Computed values

Ta2Cr2AlC3 (P63/mmc), +1% biaxial strain in the (0001) plane; DFT-PBEsol; calculated electronic band gap 0.0 eV
Ti6IrHg (Pm-3), 193Ir Mössbauer resonance; DFT (r2SCAN); isomer shift at Ir nuclei with respect to a metallic Ir absorber 1.81 mm/s
YBiS2Se (P2/m); rev-vdW-DF2 (remark: doubtful); hole effective mass m_h* harmonically averaged over directions 0.402 mₑ
BaCuZnGa2 (I-4m2); DFT (r2SCAN); spectral position of the reflectivity minimum 410 nm; R_min at the reflectivity dip 47 %
TlBH4 (F-43m); DFT (r2SCAN); calculated electronic band gap 4.3 eV
Mn3(PO4)2 (P21/c); r2SCAN+U; elastic stiffness constant C11 143 GPa; elastic stiffness constant C12 57.4 GPa; elastic stiffness constant C13 89.7 GPa; elastic stiffness constant C22 165 GPa; elastic stiffness constant C23 47.9 GPa; elastic stiffness constant C33 121 GPa
Hf2Co2Sn (Cmmm); r2SCAN with spin–orbit coupling; m_L(Co) with spins along the a direction 0.060 μ_B
Mg2Pt5B (I4mm); DFT (r2SCAN); resistivity ρ_a at room temperature 14 μΩ·cm; electrical resistivity along the c axis at room temperature 17 μΩ·cm
perovskite YTiO3 (Pnma); r2SCAN+U; effective density of states at the valence band edge at room temperature 6.1e+20 per cm³; splitting between the top valence band and the next same-spin band 0.00 eV
Ac2HfP2N6 (R-3m); DFT (r2SCAN); electric field gradient V_zz at Ac 33.8 ×10²¹ V/m²; EFG asymmetry (Ac) 0.00; electric field gradient V_zz at Hf 0.80 ×10²¹ V/m²; EFG asymmetry (Hf) 0.00; magnitude of the Hf quadrupole coupling constant 65.1 MHz; highest zero-field quadrupole resonance frequency of the Hf nuclei 14.0 MHz
La2NiSi2 (C2/m); DFT (r2SCAN); lanthanum 5d occupation number per atom 2.2; DOS-weighted average of E − E_F over occupied La 5d states -2.20 eV; lanthanum 4f occupation number per atom 0.2; DOS-weighted average of E − E_F over occupied La 4f states -1.50 eV; nickel 3d occupation number per atom 8.8; DOS-weighted average of E − E_F over occupied Ni 3d states -1.85 eV
SrLa2MgCo (P4/mmm); DFT (r2SCAN); calculated electronic band gap 0.0 eV